Computed values

At the LDA level, WRh3 in P63/mmc shows a cell volume V (8 atoms) of 109.4 Å³.
According to r²SCAN, Ni8GaAl in P4/mmm has a unit-cell volume of 218.6 Å³ and a number of atoms in the cell of 20.